First-principles data

Task: estimate the r²SCAN+rVV10 result for hexagonal BaBr2 (P-62m).
Answer: largest coupling of a longitudinal thickness vibration 3.7 %, largest longitudinal piezoelectric strain coefficient 15.8 pC/N, largest longitudinal piezoelectric stress coefficient 0.41 C/m², largest longitudinal piezoelectric voltage coefficient 165.8 mV m/N, hydrostatic piezoelectric coefficient 0.0 pC/N and largest piezoelectric shear coefficient 31.7 pC/N

Q: What does DFT-r2SCAN give for Na$_2$SbAsF$_{12}$ (P312)?
A: The largest coupling of a longitudinal thickness vibration is 0.2 %, the largest longitudinal piezoelectric strain coefficient is 8.6 pC/N, the largest longitudinal piezoelectric stress coefficient is 0.05 C/m², the largest transverse coefficient e31,f of a clamped film is 0.21 C/m², the largest longitudinal piezoelectric voltage coefficient is 241.0 mV m/N and the largest harvesting figure e31,f²/ε is 1.3 GPa.

Q: What does DFT-r2SCAN give for Li2TiO3 (Imm2)?
A: The largest coupling of a longitudinal thickness vibration is 37.7 %, the largest longitudinal piezoelectric strain coefficient is 29.5 pC/N, the largest longitudinal piezoelectric stress coefficient is 5.10 C/m², the largest transverse coefficient e31,f of a clamped film is 2.11 C/m², the largest longitudinal piezoelectric voltage coefficient is 80.4 mV m/N and the largest harvesting figure e31,f²/ε is 24.6 GPa.

Task: estimate the DFT-r2SCAN result for NbSm$_3$O$_7$ (Ama2).
Answer: largest coupling of a longitudinal thickness vibration 27.0 %, largest longitudinal piezoelectric strain coefficient 36.0 pC/N, largest longitudinal piezoelectric stress coefficient 4.19 C/m², largest transverse coefficient e31,f of a clamped film 2.19 C/m², largest longitudinal piezoelectric voltage coefficient 75.7 mV m/N and largest harvesting figure e31,f²/ε 11.7 GPa

Task: estimate the DFT-r2SCAN result for lithium strontium orthosilicate (P3$_1$21).
Answer: largest coupling of a longitudinal thickness vibration 0.3 %, largest longitudinal piezoelectric strain coefficient 1.7 pC/N, largest longitudinal piezoelectric stress coefficient 0.19 C/m², largest transverse coefficient e31,f of a clamped film 0.26 C/m², largest longitudinal piezoelectric voltage coefficient 24.0 mV m/N and largest harvesting figure e31,f²/ε 1.0 GPa

Q: What does DFT-r2SCAN give for AcBO3 (R3m)?
A: The largest coupling of a longitudinal thickness vibration is 20.9 %, the largest longitudinal piezoelectric strain coefficient is 17.5 pC/N, the largest longitudinal piezoelectric stress coefficient is 1.36 C/m², the largest longitudinal piezoelectric voltage coefficient is 153.1 mV m/N, the hydrostatic piezoelectric coefficient is 18.3 pC/N and the largest piezoelectric shear coefficient is 16.8 pC/N.

Q: What does DFT-r2SCAN give for MgLiSCl (Pmn2$_1$)?
A: The largest coupling of a longitudinal thickness vibration is 7.9 %, the largest longitudinal piezoelectric strain coefficient is 15.1 pC/N, the largest longitudinal piezoelectric stress coefficient is 0.49 C/m², the largest transverse coefficient e31,f of a clamped film is 0.46 C/m², the largest longitudinal piezoelectric voltage coefficient is 245.0 mV m/N and the largest harvesting figure e31,f²/ε is 3.8 GPa.

Q: What does DFT-r2SCAN give for diboron trioxide (R3)?
A: The largest coupling of a longitudinal thickness vibration is 0.1 %, the largest longitudinal piezoelectric stress coefficient is 0.03 C/m², the largest transverse coefficient e31,f of a clamped film is 0.04 C/m², the largest harvesting figure e31,f²/ε is 0.0 GPa, the hydrostatic piezoelectric coefficient is 1.6 pC/N and the least principal strain coefficient in a field along the polar axis is -0.2 pC/N.

Task: estimate the DFT-r2SCAN result for langasite-type barium niobium gallium silicate.
Answer: largest coupling of a longitudinal thickness vibration 1.5 %, largest longitudinal piezoelectric strain coefficient 5.8 pC/N, largest longitudinal piezoelectric stress coefficient 0.49 C/m², largest transverse coefficient e31,f of a clamped film 0.71 C/m², largest longitudinal piezoelectric voltage coefficient 51.6 mV m/N and largest harvesting figure e31,f²/ε 4.6 GPa

Task: estimate the DFT-r2SCAN result for TaTiBaKO$_6$ (R3m).
Answer: largest coupling of a longitudinal thickness vibration 51.8 %, largest longitudinal piezoelectric stress coefficient 9.96 C/m², largest transverse coefficient e31,f of a clamped film 20.55 C/m², largest longitudinal piezoelectric voltage coefficient 82.9 mV m/N, largest harvesting figure e31,f²/ε 140.7 GPa and hydrostatic piezoelectric coefficient 30.4 pC/N

Task: estimate the DFT-r2SCAN result for MoNbLiO$_6$ (R3).
Answer: largest coupling of a longitudinal thickness vibration 51.2 %, largest longitudinal piezoelectric strain coefficient 147.7 pC/N, largest longitudinal piezoelectric stress coefficient 5.53 C/m², largest transverse coefficient e31,f of a clamped film 8.37 C/m², largest longitudinal piezoelectric voltage coefficient 122.9 mV m/N and largest harvesting figure e31,f²/ε 94.3 GPa

Task: estimate the r²SCAN+rVV10 result for SnLi$_2$Se$_3$ (Cc).
Answer: largest coupling of a longitudinal thickness vibration 0.8 %, largest longitudinal piezoelectric strain coefficient 6.0 pC/N, largest longitudinal piezoelectric stress coefficient 0.19 C/m², largest transverse coefficient e31,f of a clamped film 0.22 C/m², largest longitudinal piezoelectric voltage coefficient 93.3 mV m/N and largest harvesting figure e31,f²/ε 0.8 GPa

Q: What does DFT-r2SCAN give for Hf$_3$GeO$_8$ (P2)?
A: The largest coupling of a longitudinal thickness vibration is 6.0 %, the largest longitudinal piezoelectric strain coefficient is 26.6 pC/N, the largest longitudinal piezoelectric stress coefficient is 1.64 C/m², the largest transverse coefficient e31,f of a clamped film is 3.03 C/m², the largest longitudinal piezoelectric voltage coefficient is 98.1 mV m/N and the largest harvesting figure e31,f²/ε is 33.3 GPa.